Computed values

When a S antisite on the As site in sinnerite (Cu6As4S9) (lattice site 1a (0.87 0.29 0.37), growth environment most favourable for its incorporation) is calculated with r2SCAN with HSE06 band edges (remark: further charges may be stable), the midgap formation energy is 1.17 eV.
We ran r2SCAN meta-GGA on rhombohedral Al10MgO16 (space group R3m, #160) (temperature: 600 K) and found that its lattice contribution to the thermal conductivity parallel to a is 12 W/(m·K), its κ_lat (b axis) is 12 W/(m·K) and its phonon thermal conductivity parallel to c is 11 W/(m·K).
We ran r2SCAN+rVV10 on a film of LaAlO3(110) (Pm-3m) on TiO2(110) (P4_2/mnm) and found that its ideal work of separation (W_sep) is 0.856 J/m2, its shortest interatomic distance across the interface is 1.81 angstrom and its dipole-induced potential shift at the interface is -0.599 eV.
We ran r2SCAN+U on hexagonal Fe2Ba3TeO9 (space group P6_3mc, #186) and found that its atomic volume is 13.8 Å^3/atom.
When hexagonal AuSb (space group P6_3/mmc, #194) is calculated with LDA (VWN), the mean density of states in a window of roughly ±0.2 eV centred on EF is 0.401 states/eV per atom and the ⟨vF⟩ is 8.509 10⁵ m/s.
When RbLiTeO4 (space group I-4) is calculated with r2SCAN meta-GGA, the energy spacing of the two uppermost valence bands is 0.00 eV.
We ran r2SCAN+U on orthorhombic SnMnGeO6 (space group Pna2_1, #33) (remark: without scattering by spins) and found that its lattice thermal conductivity along the a axis at room temperature from the Boltzmann transport equation with r2SCAN+U is 16.94 W/(m·K), its lattice contribution to the thermal conductivity along b at room temperature (Peierls–Boltzmann equation, r2SCAN with a Hubbard U correction) is 15.21 W/(m·K), its phonon thermal conductivity in the c direction at room temperature from the BTE with r2SCAN+U force constants is 15.46 W/(m·K), its lattice thermal conductivity along the most conductive direction at room temperature (BTE, r2SCAN+U) is 16.94 W/(m·K) and its orientation-averaged κph at room temperature with all elements monoisotopic (Boltzmann transport, r2SCAN with a Hubbard U correction) is 16.29 W/(m·K).
When trigonal AlIn2As2Sb (space group P3m1, #156) (using the In2AlP2Sb cell parameters) is calculated with HSE06 hybrid DFT, the calculated smallest valence-to-conduction band gap at the same k-point is 0.368 eV.
We ran r2SCAN meta-GGA on the (10-11) surface of L11 AgPt (space group R-3m, #166) (Pt termination above Ag) and found that its vacuum work function is 5.17 eV.
We ran r2SCAN with HSE06 band edges on a Ce dopant on an Au site in monoclinic AuAsO4 (space group C2/c, #15) (remark: further charges may be stable) and found that its full width at half maximum of the emission band at room temperature for hole capture at charge 0 is 0.43 eV.
We ran r2SCAN meta-GGA on kieserite-type MgSeO4·H2O and found that its magnesium phonon band centre is 312 1/cm, its hydrogen phonon band centre is 1707 1/cm, its selenium phonon band centre is 345 1/cm and its oxygen phonon band centre is 458 1/cm.
When the (101) surface of Pt3Ga (space group I4/mcm) (11.2 Å film) is calculated with DFT-LDA, the vacuum work function is 5.48 eV.
When orthorhombic SnGaZnSc (space group Pmmm, #47) is calculated with r2SCAN meta-GGA, the elastic tensor component C44 is 35.6 GPa, the elastic tensor component C55 is 25.8 GPa and the elastic tensor component C66 is 33.9 GPa.
When orthorhombic Ga3YSr (space group Cmcm, #63) is calculated with r2SCAN meta-GGA, the N(EF) is 0.41 per eV per atom.
When monoclinic HfSrGe2O7 (space group C2, #5) (temperature: 300 K) is calculated with r2SCAN meta-GGA, the a-axis lattice thermal conductivity of a single 100 nm grain is 2.6 W/(m·K), the κL along b in a single 100 nm grain is 1.7 W/(m·K) and the intragrain lattice thermal conductivity along c for a grain size of 100 nm is 2.9 W/(m·K).
We ran r2SCAN meta-GGA on orthorhombic Ir5Hf2Si3 (space group Cmc2_1, #36) and found that its atomic volume is 15.0 Å^3/atom.